formula, space group, case, method, result
La1 Mg2 Zn2, -, "(100) slab, thickness t ≈ 9 Å (ordered-cell indices), Ce substitution at the outermost La sites", LDA, workfunction 3.61 eV
Ba1 Nb1 S6 Ta1, No. 143, -, r2SCAN+rVV10 and r2SCAN, maximum e_33 over all directions 0.72 C/m2; maximum longitudinal piezoelectric coefficient d_33* 16.8 pC/N; maximum shear piezoelectric response d_shear 21.5 pC/N; hydrostatic charge coefficient d_h (absolute value) 24.0 pC/N; piezoelectric voltage constant g_33 maximized over crystal orientation 113 mV m/N; highest thickness coupling coefficient k_t² 9.5 %
Ba2 O9 P2 Te1, No. 2, "missing Ba atom (V_{Ba}), 2i position, fractional coordinates 0.37, 0.81, 0.42", r2SCAN with HSE06 band edges, ZPL (e⁻ capture at q = -1) 3.15 eV; lattice relaxation energy for electron capture by the -1 charge state 1.39 eV; average phonon energy ⟨ħω⟩ for electron trapping at a defect of charge -1 70 meV; lower bound to the Huang-Rhys S factor for electron capture at a centre in charge state -1 19.9; classical electron capture barrier for charge state -1 0.56 eV; emission peak energy for radiative electron capture in charge state -1 1.77 eV
Hg2 S2 Te3 Zn3, No. 44, -1% [100] uniaxial strain, HSE06, volume per atom 27.4 Å^3/atom
Pt1 Ru1, No. 123, -, vdW-DF-cx, lowest q = 0 optical phonon frequency ν_opt (minus sign if imaginary) 156.1 1/cm
Ni1 Pt2 V1, No. 59, -, r2SCAN, single-crystal elastic constant C44 89.9 GPa; single-crystal elastic constant C55 70.9 GPa; single-crystal elastic constant C66 72.5 GPa
SrPdP, P-6m2, "(11-20) surface, 8.2 Å film", r2SCAN, mean density of states in a window of roughly ±0.2 eV centred on E_F 0.646 states/eV per atom
Ba3 Pb2 S8 Sr1, No. 5, -, HISS, volume per atom 30.0 Å^3/atom